Calculated properties

Task: estimate the r²SCAN+rVV10 result for a-ZnO-SnO$_{2}$-In$_{2}$O$_{3}$ (31.8 mol% SnO$_{2}$ and 2.6 mol% In$_{2}$O$_{3}$, balance ZnO) (remark: a learned potential made the glass).
Answer: Cahill-Pohl minimum thermal conductivity at 300 K 0.97 W/(m K), Cahill-Pohl minimum thermal conductivity at high temperature 1.1 W/(m K), longitudinal speed of sound 5.30 km/s and transverse speed of sound 2.62 km/s

Task: estimate the r²SCAN+rVV10 result for amorphous As36Ge28S36 (remark: a learned potential made the glass; its conductivities tend to be high).
Answer: Cahill-Pohl minimum thermal conductivity at 300 K 0.41 W/(m K), Cahill-Pohl minimum thermal conductivity at high temperature 0.42 W/(m K), longitudinal speed of sound 3.07 km/s and transverse speed of sound 1.72 km/s

Task: estimate the r²SCAN+rVV10 result for a-Ga$_{2}$O$_{3}$-SnO$_{2}$-In$_{2}$O$_{3}$-WO$_{3}$ (molar ratio 32.6:39.4:18.9:9.1) (remark: a learned potential made the glass).
Answer: Cahill-Pohl minimum thermal conductivity at 300 K 0.93 W/(m K), Cahill-Pohl minimum thermal conductivity at high temperature 1.0 W/(m K), longitudinal speed of sound 5.04 km/s and transverse speed of sound 2.59 km/s

Q: What does r²SCAN+rVV10 give for amorphous Zn50Ga27Si17Ge6 oxide (remark: a learned potential made the glass)?
A: The Cahill-Pohl minimum thermal conductivity at 300 K is 0.99 W/(m K), the Cahill-Pohl minimum thermal conductivity at high temperature is 1.1 W/(m K), the longitudinal speed of sound is 5.28 km/s and the transverse speed of sound is 2.69 km/s.

Task: estimate the r²SCAN+rVV10 result for a-Si$_{0.2}$C$_{0.72}$H$_{0.08}$ (2.715 g/cc) (remark: a learned potential made the glass).
Answer: Cahill-Pohl minimum thermal conductivity at 300 K 1.8 W/(m K), Cahill-Pohl minimum thermal conductivity at high temperature 3.2 W/(m K), longitudinal speed of sound 11.3 km/s and transverse speed of sound 6.66 km/s

Task: estimate the r²SCAN+rVV10 result for amorphous Al64Sr22Hf7Si7 oxide (remark: a learned potential made the glass).
Answer: Cahill-Pohl minimum thermal conductivity at 300 K 1.1 W/(m K), Cahill-Pohl minimum thermal conductivity at high temperature 1.2 W/(m K), longitudinal speed of sound 5.89 km/s and transverse speed of sound 3.14 km/s

Q: What does r²SCAN+rVV10 give for amorphous C95H5 at 3.186 g/cm³ (remark: a learned potential made the glass; the glass is under strong stress)?
A: The Cahill-Pohl minimum thermal conductivity at 300 K is 1.8 W/(m K), the Cahill-Pohl minimum thermal conductivity at high temperature is 6.2 W/(m K), the longitudinal speed of sound is 16.1 km/s and the transverse speed of sound is 10.3 km/s.

Task: estimate the r²SCAN+rVV10 result for a-HfO$_{2}$-Ta$_{2}$O$_{5}$ (molar ratio 68.4:31.6) (remark: a learned potential made the glass).
Answer: Cahill-Pohl minimum thermal conductivity at 300 K 0.87 W/(m K), Cahill-Pohl minimum thermal conductivity at high temperature 0.96 W/(m K), longitudinal speed of sound 4.54 km/s and transverse speed of sound 2.41 km/s

Task: estimate the r²SCAN+rVV10 result for amorphous Al62Lu38 oxide (remark: a learned potential made the glass).
Answer: Cahill-Pohl minimum thermal conductivity at 300 K 1.0 W/(m K), Cahill-Pohl minimum thermal conductivity at high temperature 1.2 W/(m K), longitudinal speed of sound 5.33 km/s and transverse speed of sound 2.85 km/s

Q: What does r²SCAN+rVV10 give for amorphous Si29In14Te38Se19 (remark: a learned potential made the glass; its conductivities tend to be high)?
A: The Cahill-Pohl minimum thermal conductivity at 300 K is 0.28 W/(m K), the Cahill-Pohl minimum thermal conductivity at high temperature is 0.28 W/(m K), the longitudinal speed of sound is 2.48 km/s and the transverse speed of sound is 1.37 km/s.

Q: What does r²SCAN+rVV10 give for a-Ta$_{2}$O$_{5}$-ZrO$_{2}$-Al$_{2}$O$_{3}$ (molar ratio 33.1:49.6:17.3) (remark: a learned potential made the glass)?
A: The Cahill-Pohl minimum thermal conductivity at 300 K is 0.95 W/(m K), the Cahill-Pohl minimum thermal conductivity at high temperature is 1.1 W/(m K), the longitudinal speed of sound is 5.02 km/s and the transverse speed of sound is 2.67 km/s.

Q: What does r²SCAN+rVV10 give for a-Ge$_{30}$Sb$_{10}$Se$_{60}$ (remark: a learned potential made the glass; its conductivities tend to be high)?
A: The Cahill-Pohl minimum thermal conductivity at 300 K is 0.29 W/(m K), the Cahill-Pohl minimum thermal conductivity at high temperature is 0.29 W/(m K), the longitudinal speed of sound is 2.42 km/s and the transverse speed of sound is 1.29 km/s.